DFT results

At the PET-OMat-S (machine-learned potential) level, FeNbF6 [Fm-3m] (-1% biaxial strain in the (001) plane) shows a wavenumber of the lowest-lying optical phonon at the Brillouin zone centre (negative if imaginary) of -42.50 cm⁻¹.
At the MACE-MPA-0 (machine-learned potential) level, CaMg2N2O8 [P-3] (remark: without LO-TO splitting) shows a top zone-centre optical mode of 977 cm⁻¹.
According to r²SCAN+U, monoclinic Ce(OH)₂F [P2₁/m] has a volume per atom of 11 Å3/atom.
At the r²SCAN+rVV10 level, monoclinic Nb₅S₈ [C2/m] shows a strain ε of the layer when freed from the bulk of 0.0 %, a repeat distance per layer in the bulk of 12.39 angstrom and a shortest distance between atoms in adjacent layers of 3.44 angstrom.
At the HSE level, pyrite-type NiSe₂ shows a calculated smallest direct gap of 1.60 eV.
According to r²SCAN, monoclinic MgAg₂Zn₂ [C2/m] has an elastic shear modulus of 21.3 GPa, an elastic modulus of 58.9 GPa, a Poisson's ratio of 0.38, a crystal density of 7.61 g/cm3, a bulk modulus of 84.7 GPa and a universal elastic anisotropy index of 21.
At the r²SCAN level, HfTaP [Pnma] shows a per-atom electron population of the occupied Hf(5d) states of 3.2, an occupied Hf 5d band center relative to the Fermi level of -2.99 eV, a per-atom electron population of the occupied Ta(5d) states of 4.2, an occupied Ta 5d band center relative to the Fermi level of -2.92 eV, a per-atom electron population of the occupied P(3p) states of 3.6 and an occupied P 3p band center relative to the Fermi level of -5.26 eV.
According to r²SCAN, rhombohedral SrMg₂Zn₂Ga₂ [R3̄m] has a L* of 80, a color coordinate a* of -4, a b* value of -4 and a colour coordinate C* (CIELAB) of 5.
According to r²SCAN, tetragonal Ta₃W₂ [I4/mmm] has a wavenumber of the lowest-lying optical phonon at the Brillouin zone centre (negative if imaginary) of 72.29 cm⁻¹.
At the r²SCAN level, HoCo2B2 [I4/mmm] shows a L* of 75, a color coordinate a* of 1, a b* value of 8 and a colour coordinate C* (CIELAB) of 8.
At the r²SCAN level, tetragonal Sc₃Ga₂Al [P4/mmm] shows an EFG Vzz (Ga) of -0.23 ×10²¹ V/m², an EFG asymmetry (Ga) of 0.00, an absolute value of eQV_zz/h at the gallium nucleus of 0.950 MHz, a max. NQR freq. (Ga) of 0.475 MHz, an EFG Vzz (Al) of 0.08 ×10²¹ V/m² and an EFG asymmetry (Al) of 0.00.
According to HSE, a monoclinic La₂GaN₃(101̄) slab [C2/c] (LaGa termination above LaN₂, from the bulk band edges) has a surface electron affinity (EA) of 1.1 eV.
According to r²SCAN+U, SrMn(CO3)2 [P-1] has a heat of formation of -2.2 eV per atom.
At the GGA-PBEsol level, Al2Ag2Se3S [Cm] (at 2 GPa) shows a wavenumber of the lowest-lying optical phonon at the Brillouin zone centre (negative if imaginary) of 30.64 cm⁻¹.
According to r²SCAN+rVV10, orthorhombic Fr₂PtP₂ [Cmcm] has a valence-band separation Ev1 − Ev2 of 0.52 eV.
At the AM05 level, NaAuO2 [Cmcm] (+1% uniaxial strain along [010]) shows a volume per atom of 16 Å3/atom.